Computed values

Within PBEsol, tetragonal Ni<sub>5</sub>AlAs (P4/mmm) is found to have a conventional cell volume (Z = 1) of 82.33 Å³ and a volume per atom of 11.76 Å³.